Calculated properties

Within r2SCAN with HSE06 band edges, N on O's site in BaSrMgSi2O7 in P21 (site 2a at 0.35 0.33 0.74) is found to have a full width at half maximum of the emission band at 300 K for electron capture at charge 0 of 0.76 eV.
Within r2SCAN+rVV10 with HSE06 band edges, V_As in CaAl2Si2-type BaMg2As2 in P-3m1, #164 (remark: further charges may be stable) is found to have a full width at half maximum of the emission band at 300 K for electron capture at charge +2 of 0.33 eV.
Within r2SCAN with HSE06 band edges, Mg on Al's site in La4Al2O9 in P21/c (site 4e at 0.15 0.19 0.62) (remark: further charges may be stable) is found to have a full width at half maximum of the emission band at 300 K for electron capture at charge 0 of 0.70 eV.
K_Ba in Ba3ZnPtO6 in R-3c, #167 was studied in r2SCAN with HSE06 band edges (remark: further charges may be stable), where its full width at half maximum of the emission band at 300 K for electron capture at charge 0 equals 0.50 eV.
Sb_Sn in Sr4Hf3SnO12 in P-1, #2 was studied in r2SCAN with HSE06 band edges, where its PL band width W(300 K) for hole capture by the -1 state equals 0.72 eV.
Within DFT-HSE06, Ir on In's site in ZnInGaO4 in R3m is found to have a PL band width W(300 K) for hole capture by the 0 state of 0.54 eV.
Within DD-RSH-CAM, P on Al's site in Ga3AlP4 in P-43m is found to have a PL band width W(300 K) for hole capture by the +1 state of 0.31 eV.
K_Ba in double perovskite Ba2ZnMoO6 was studied in r2SCAN with HSE06 band edges, where its full width at half maximum of the emission band at 300 K for electron capture at charge 0 equals 0.65 eV.
N_O in K2Cd(SeO3)2 in R-3m, #166 was studied in r2SCAN with HSE06 band edges, where its full width at half maximum of the emission band at 300 K for electron capture at charge 0 equals 0.61 eV.
Within r2SCAN with HSE06 band edges, V_O in X1 phase Y2SiO5 (site multiplicity 4, Wyckoff letter e, coordinates 0.29 0.07 0.34) is found to have a full width at half maximum of the emission band at 300 K for electron capture at charge +1 of 0.75 eV.
Zr_Y in fergusonite YNbO4 was studied in r2SCAN with HSE06 band edges (remark: further charges may be stable), where its PL band width W(300 K) for hole capture by the 0 state equals 0.65 eV.
Mn on Sc's site in Sc2S3 in C2/m (site 2a at 0 0 0) was studied in r2SCAN with HSE06 band edges, where its PL band width W(300 K) for hole capture by the -1 state equals 0.43 eV.
Cl_O in clinopyroxene ZnSiO3 (frac. coords [0.12, 0.26, 0.13], Wyckoff symbol 8f) was studied in r2SCAN with HSE06 band edges, where its PL band width W(300 K) for hole capture by the 0 state equals 0.72 eV.
V_Ca in Ca6SnO8 in Fm-3m, #225 was studied in r2SCAN with HSE06 band edges (remark: further charges may be stable), where its full width at half maximum of the emission band at 300 K for electron capture at charge -1 equals 0.57 eV.
Within r2SCAN with HSE06 band edges, F_Te in wurtzite BeTe is found to have a PL band width W(300 K) for hole capture by the 0 state of 0.39 eV.
Interstitial S in CdZn2S3 in Cc was studied in r2SCAN with HSE06 band edges, where its full width at half maximum of the emission band at 300 K for electron capture at charge +1 equals 0.36 eV.